Calculated properties

ordered GaAs<sub>0.25</sub>P<sub>0.75</sub> [P-43m]
functional: r²SCAN
remark: signs depend on the cell's orientation
electronic EO coefficient r<sub>41</sub>^el: 2.15 pm/V

Nd<sub>4</sub>O<sub>4</sub>Se<sub>3</sub> [Amm2]
functional: r²SCAN
remark: signs depend on the cell's orientation
electronic EO coefficient r<sub>51</sub>^el: 2.96 pm/V
electronic EO coefficient r<sub>13</sub>^el: 1.27 pm/V
electronic EO coefficient r<sub>33</sub>^el: 0.38 pm/V
electronic EO coefficient r<sub>42</sub>^el: 0.01 pm/V
electronic EO coefficient r<sub>23</sub>^el: 0.01 pm/V

Y<sub>3</sub>GaO<sub>6</sub> [Cmc2<sub>1</sub>]
functional: r²SCAN
remark: signs depend on the cell's orientation
electronic EO coefficient r<sub>33</sub>^el: 0.43 pm/V
electronic EO coefficient r<sub>23</sub>^el: -0.23 pm/V
electronic EO coefficient r<sub>51</sub>^el: -0.28 pm/V
electronic EO coefficient r<sub>13</sub>^el: -0.28 pm/V
electronic EO coefficient r<sub>42</sub>^el: -0.22 pm/V

TbBS<sub>3</sub> [Pna2<sub>1</sub>]
functional: r²SCAN
remark: signs depend on the cell's orientation
electronic EO coefficient r<sub>42</sub>^el: -1.73 pm/V
electronic EO coefficient r<sub>23</sub>^el: -1.74 pm/V
electronic EO coefficient r<sub>33</sub>^el: 1.46 pm/V
electronic EO coefficient r<sub>13</sub>^el: 0.53 pm/V
electronic EO coefficient r<sub>51</sub>^el: 0.50 pm/V

Cu<sub>2</sub>ZnSiSe<sub>2</sub>S<sub>2</sub> [C2]
functional: r²SCAN
remark: signs depend on the cell's orientation
electronic EO coefficient r<sub>63</sub>^el: 0.51 pm/V
electronic EO coefficient r<sub>52</sub>^el: 0.52 pm/V
electronic EO coefficient r<sub>32</sub>^el: 0.41 pm/V
electronic EO coefficient r<sub>12</sub>^el: -0.43 pm/V
electronic EO coefficient r<sub>43</sub>^el: 0.43 pm/V
electronic EO coefficient r<sub>61</sub>^el: -0.43 pm/V

Mg<sub>2</sub>CdO<sub>3</sub> [Cc]
functional: r²SCAN
remark: signs depend on the cell's orientation
electronic EO coefficient r<sub>33</sub>^el: -1.94 pm/V
electronic EO coefficient r<sub>11</sub>^el: 0.74 pm/V
electronic EO coefficient r<sub>62</sub>^el: -0.81 pm/V
electronic EO coefficient r<sub>21</sub>^el: -0.81 pm/V
electronic EO coefficient r<sub>13</sub>^el: 0.33 pm/V
electronic EO coefficient r<sub>23</sub>^el: 0.35 pm/V

ordered Mg<sub>0.5</sub>Cd<sub>0.5</sub>Se [P3m1]
functional: r2SCAN and r2SCAN+rVV10
remark: signs depend on the cell's orientation
electronic EO coefficient r<sub>22</sub>^el: 1.11 pm/V
electronic EO coefficient r<sub>33</sub>^el: 1.61 pm/V
electronic EO coefficient r<sub>13</sub>^el: -0.63 pm/V
electronic EO coefficient r<sub>51</sub>^el: -0.63 pm/V

orthorhombic La<sub>2</sub>Ti<sub>2</sub>O<sub>7</sub> [Cmc2<sub>1</sub>]
functional: r²SCAN
remark: signs depend on the cell's orientation
electronic EO coefficient r<sub>33</sub>^el: -1.38 pm/V
electronic EO coefficient r<sub>51</sub>^el: -1.02 pm/V
electronic EO coefficient r<sub>13</sub>^el: -0.98 pm/V
electronic EO coefficient r<sub>23</sub>^el: 0.21 pm/V
electronic EO coefficient r<sub>42</sub>^el: 0.20 pm/V

BaB<sub>4</sub>S<sub>7</sub> [Pmn2<sub>1</sub>]
functional: r²SCAN
remark: signs depend on the cell's orientation
electronic EO coefficient r<sub>33</sub>^el: 1.93 pm/V
electronic EO coefficient r<sub>51</sub>^el: -0.92 pm/V
electronic EO coefficient r<sub>13</sub>^el: -0.94 pm/V
electronic EO coefficient r<sub>23</sub>^el: -0.56 pm/V
electronic EO coefficient r<sub>42</sub>^el: -0.54 pm/V

BaZn2(BO3)2 [P212121]
functional: r²SCAN
remark: signs depend on the cell's orientation
electronic EO coefficient r<sub>41</sub>^el: -0.13 pm/V
electronic EO coefficient r<sub>63</sub>^el: -0.13 pm/V
electronic EO coefficient r<sub>52</sub>^el: -0.12 pm/V

ZnTe [F-43m]
functional: r2SCAN and r2SCAN+rVV10
remark: signs depend on the cell's orientation
electronic EO coefficient r<sub>41</sub>^el: -3.48 pm/V

AlSbO4 [I41md]
functional: r²SCAN
remark: signs depend on the cell's orientation
electronic EO coefficient r<sub>13</sub>^el: 0.00 pm/V
electronic EO coefficient r<sub>51</sub>^el: 0.00 pm/V
electronic EO coefficient r<sub>33</sub>^el: -0.21 pm/V